{"compound": "Ag3NaFr4S4", "space_group": "C2/m", "system": "at 4 GPa", "method": "revTPSS", "calculated band gap [eV]": 2.0}
{"compound": "Bi4GaCa2", "space_group": "I4/mmm", "method": "r2SCAN+rVV10", "ΔHf [eV atom⁻¹]": -0.5}
{"compound": "Ca4AsSe2I", "space_group": "P2/m", "method": "HSE06", "calculated minimum direct band gap [eV]": 1.28, "calculated band gap including spin-orbit coupling [eV]": 1.25, "calculated minimum vertical band gap in the presence of SOC [eV]": 1.25}
{"compound": "TiInCs2I6", "space_group": "C2/m", "method": "HSE06", "maximum magnitude of the atomic-sphere moment μ(Ti) [μ_B]": 0.94}
{"compound": "SnBeCu2Te4", "space_group": "I-4", "system": "temperature: 600, carriers: holes, doping: 19", "method": "r2SCAN", "effective PO phonon energy ħω_PO [meV]": 23, "longitudinal elastic constant cl (input to AMSET) [GPa]": 90}
{"compound": "Ga3CuHf4", "space_group": "Pmm2", "method": "r2SCAN", "remark": "metallic, and in good metals electrons carry most of the heat", "K/G": 2.04, "P-wave velocity VP [km s⁻¹]": 4.44, "speed of sound (transverse waves) [km s⁻¹]": 2.42, "average acoustic velocity [km s⁻¹]": 2.70, "Debye characteristic temperature [K]": 305, "κL,min [W m⁻¹ K⁻¹]": 0.75}
{"compound": "Cs2Te", "space_group": "Pnma", "system": "electrons", "method": "HSE06 + spin-orbit coupling", "maximum S²σ/τ at room temperature [×10¹⁰ W/(m K² s)]": 2.1, "maximum S²σ/τ at 600 K [×10¹⁰ W/(m K² s)]": 6.4, "maximum S²σ/τ at 900 K [×10¹⁰ W/(m K² s)]": 12}
{"compound": "ordered K0.25Rb0.75LiTe", "space_group": "Pmm2", "method": "PET-OMat-S+D3(BJ) (machine-learned potential)", "average volume per atom [A^3/atom]": 30}